DFT-PBEsol gives NbP4TaV2 [Cm] a unit cell volume of 228.3 Å³ and a number of formula units Z of 2.
DFT (r2SCAN) gives α-PtTi a cell volume V (Z = 2) of 61.76 Å³ and a volume per atom of 15.44 Å³.
DFT (r2SCAN) gives Co2CuGa3 [P4/mmm] a cell volume (6 atoms) of 72.90 Å³.
DFT (r2SCAN) predicts that InLaSe3 [P21/m] has a cell volume V (Z = 2) of 299.0 Å³.
DFT (LDA) gives NaNbO3 [R3c] a unit cell volume (hexagonal axes, 30 atoms) of 346.2 Å³.
SCAN predicts that IrO4Ti [Cmmm] has a volume of the unit cell of 126.5 Å³ and a number of formula units Z of 2.
DFT (r2SCAN) predicts that Ag2ZnSiTeS3 [Cm] has a cell volume of 363.4 Å³, a number of formula units Z of 2 and a volume per atom of 22.71 Å³.
DFT (r2SCAN) predicts that SmAgS2 [Pnma] has a unit-cell volume (16 atoms) of 382.9 Å³.